Computed values

## HfCoGe in P-62m, hexagonal
r²SCAN results
ΔHf: -0.6 eV/atom

## RuIrZnGe in F-43m, cubic
r²SCAN results
reflectance at a wavelength of 450 nm: 47 %
reflectance at a wavelength of 550 nm: 45 %
reflectance at a wavelength of 633 nm: 40 %
reflectance at a wavelength of 650 nm: 39 %

## CrFeCoNi in Pm
r²SCAN results
volume per atom: 11 Å³/atom

## SiAs2Te4 in R-3m, electrons
HSE06 + spin-orbit coupling results
thermopower at 600 K for a doping level of 1e+20 cm⁻³: -156 uV/K
thermopower at 600 K for a doping level of 1e+21 cm⁻³: -97 uV/K

## NiSO3·6H2O in R3, rhombohedral
r2SCAN+U+rVV10 results
principal EFG component Vzz at the Ni site: -0.063 ×10²¹ V/m²
(Vxx − Vyy)/Vzz at the Ni site: 0.00
magnitude of e²qQ/h at the Ni site: 0.247 MHz
Ni NQR frequency ν_NQR (highest line): 0.124 MHz
principal EFG component Vzz at the S site: -21.4 ×10²¹ V/m²
(Vxx − Vyy)/Vzz at the S site: 0.00

## Ca2AgGe2 in C2/m
r²SCAN results
intraband plasma frequency: 3.14 eV
root-mean-square Fermi velocity: 5.17 ×10⁵ m/s
product of electrical resistivity ρ and carrier mean free path λ: 26.8 ×10⁻¹⁶ Ω m²
lowest plasma frequency ωp: 2.17 eV
Drude plasma energy (maximum over directions): 3.86 eV
ρλ along the most favorable axis: 19.1 ×10⁻¹⁶ Ω m²

## BeO in P63mc, Pt migration by the interstitial mechanism, wurtzite, charge 0
HSE results
migration barrier in the (0 0 1) plane: 1.16 eV

## BaIrZn2 in Cmcm, orthorhombic, (010) surface
the study of adsorption in HSE06 (starting from r2SCAN's structures) results
E_ads(O) from HSE06: -0.76 eV
E_ads(C) from HSE06: 3.34 eV
E_ads(C) − E_ads(O) (HSE06): 4.105 eV

## TlTaF6 in R-3, rhombohedral
HSE results
remark: doubtful
reciprocal of the direction-averaged inverse hole effective mass: 1.118 m_0

## LaIrSnH2 in P63/mmc, hexagonal
r²SCAN results
Fermi-level density of states g(EF) in the presence of SOC: 0.61 per eV per atom

## Ru6Si in P21/m, monoclinic
r²SCAN results
magnetic moment: 0.0 Bohr magnetons per atom

## Pt3Sn in P63/mmc, hexagonal
LDA (VWN) results
computed energy gap: 0.0 eV

## RbGaGe in P63/mmc, hexagonal
GGA-PBEsol results
remark: without LO-TO splitting
maximum zone-center phonon frequency (no LO-TO splitting): 265 1/cm

## PtCoO2 in R-3m, +2.4% biaxial strain in the (0001) plane
v2-sregTM results
remark: doubtful: the average over energy may be far from the value at the Fermi level itself, and can even change the other way
electronic DOS in a window of about ±0.2 eV centered on the Fermi energy: 0.109 states/eV per atom

## Ge3Te2Se in P3m1, trigonal
an estimate of the branch point (r2SCAN+rVV10) results
charge neutrality level above the VBM: -0.35 eV

## Sn2ZnCdTe4 in P3m1, trigonal, +1% biaxial strain in the (0001) plane
r2SCAN+rVV10 results
unit-cell parameter a: 4.374 Å
c-axis length: 16.99 Å
D_calc: 5.459 g cm⁻³
⟨dNN⟩: 2.779 Å
shortest Te nearest-neighbour distance: 2.619 Å
largest Te–ligand distance in the first coordination shell: 2.953 Å

## SrMgAu2In in I-4m2, tetragonal
r²SCAN results
smallest gold–gold separation d_min: 2.77 Å
Au–In nearest-neighbor distance: 2.80 Å
Mg–Au nearest-neighbor distance: 2.80 Å
Sr–Au nearest-neighbor distance: 3.41 Å

## HfFeSi2 in Pnma, orthorhombic
r²SCAN results
average Bader charge of Hf: 1.58 e
average Bader charge of Fe: -0.68 e
average Bader charge of Si: -0.45 e

## Sc2RuSn in P4/mmm, tetragonal
r²SCAN results
resistivity–mean free path product along the worst axis: 25.2 ×10⁻¹⁶ Ω m²

## LaAuAsO in P4/nmm, tetragonal
r²SCAN results
principal EFG component Vzz at the La site: 10.9 ×10²¹ V/m²
(Vxx − Vyy)/Vzz at the La site: 0.00
magnitude of e²qQ/h at the La site: 54.0 MHz
La NQR frequency ν_NQR (highest line): 11.6 MHz
principal EFG component Vzz at the As site: -5.64 ×10²¹ V/m²
(Vxx − Vyy)/Vzz at the As site: 0.00

## (NO2)2(S3O10) in Cc, monoclinic
r2SCAN+rVV10 results
ΔHf: -0.9 eV/atom

## PbBi3O7 in C2221, orthorhombic
r²SCAN results
principal EFG component Vzz at the Pb site: 12.8 ×10²¹ V/m²
(Vxx − Vyy)/Vzz at the Pb site: 0.58

## niobium pentaiodide in P-1, triclinic
B3LYP results
remark: it relaxed far from the starting structure
ΔHf: -0.6 eV/atom
experiment: NbI5 (phase not stated): formation enthalpy -268.6 kJ/mol (298 K)

## 1L-SrFI/1L-InSe
HSE06 with r2SCAN's spin-orbit shift results
computed bandgap of the bottom layer: 2.39 eV
computed bandgap of the top layer: 5.42 eV

## TaCuAu2 in P4mm, tetragonal
r²SCAN results
colour parameter L*: 79
colour parameter a*: 5
CIE b*: 8
CIELAB chroma C*: 9

## LiPN2 in I-42d, holes
HSE06 + spin-orbit coupling results
thermopower at 900 K for a doping level of 1e+18 cm⁻³: 816 uV/K
thermopower at 900 K for a doping level of 1e+19 cm⁻³: 618 uV/K
thermopower at 900 K for a doping level of 1e+20 cm⁻³: 421 uV/K
thermopower at 900 K for a doping level of 1e+21 cm⁻³: 232 uV/K

## chalcopyrite AgAlS2 in I-42d
HSE results
magnetic moment: 0.0 Bohr magnetons per atom

## Ta4AlC3 MAX phase
rVV10 results
elastic stiffness coefficient c33: 406 GPa
elastic stiffness coefficient c44: 130 GPa
elastic stiffness coefficient c66: 154 GPa

## AgZn3InS5 in P1, triclinic
r²SCAN results
hole effective mass at 12° from the b axis: 0.66 m_0
hole effective mass at 12° from the normal to the bc plane: 1.9 m_0
effective mass of holes at 6° to the ab-plane normal: 3.2 m_0

## Np2I8Br in P1
r2SCAN+rVV10 results
magnetic moment: 0.1 Bohr magnetons per atom

## NbRh8 in I4/mmm, tetragonal
rSCAN results
computed energy gap: 0.0 eV

## Cs4Hg3ZnIn2Al2Te12 in C2/c, monoclinic
HSE results
computed direct band gap: 2.00 eV